Simulation summary

When rhombohedral La3Rh7Pd2 (space group R-3m) is calculated with r2SCAN, the energy above the hull (EAH) is 13 meV/atom, the energy of cohesion is 5.44 eV/atom, the density of states at the Fermi level is 0.78 per eV per atom, the Sommerfeld parameter γ from the bare DOS at E_F is 22.1 mJ/(mol K²) and the density ρ is 10.24 g/cm3.
When Ba3SrMg8 (space group P3m1) is calculated with r2SCAN, the energy above the hull (EAH) is 3 meV/atom, the energy of cohesion is 1.90 eV/atom, the density of states at the Fermi level is 0.80 per eV per atom, the Sommerfeld parameter γ from the bare DOS at E_F is 22.7 mJ/(mol K²) and the density ρ is 2.88 g/cm3.
We ran r2SCAN on hexagonal Hf6SiBi2 (space group P-62m) and found that its energy above the hull (EAH) is 0.0 meV/atom, its energy of cohesion is 5.67 eV/atom, its density of states at the Fermi level is 0.49 per eV per atom, its Sommerfeld parameter γ from the bare DOS at E_F is 10.35 mJ/(mol K²), its density ρ is 12.94 g/cm3 and its formation energy E_f calculated with spin–orbit coupling (SOC) is -0.390 eV/atom.
When orthorhombic BaLaCuSi3 (space group Fmmm) is calculated with r2SCAN, the energy above the hull (EAH) is 43 meV/atom, the energy of cohesion is 4.59 eV/atom, the density of states at the Fermi level is 0.51 per eV per atom, the Sommerfeld parameter γ from the bare DOS at E_F is 7.26 mJ/(mol K²) and the density ρ is 5.07 g/cm3.